Computed values

CaLa2Au (space group R-3m) | DFT (PBEsol) | density of electronic states g(E) within roughly 0.2 eV on either side of the Fermi level: 1.231 states/eV per atom | mean carrier speed at the Fermi energy: 2.046 10⁵ m/s | VRH shear modulus G: 8.19 GPa | Hill Young's modulus EH: 21.86 GPa | elastic stiffness constant C11: 32.31 GPa | elastic stiffness constant C12: 11.78 GPa